O8 Sn1 Ti3 [P2] by G₀W₀@r2SCAN, with spin-orbit coupling where it matters, at 300 K => hole DOS effective mass (G0W0) 3.95 m_0